compound & symmetry & functional & volume [Å³ per atom] \\
\hline
TiGeO4 & Cmmm & DFT-r2SCAN & 9.9 \\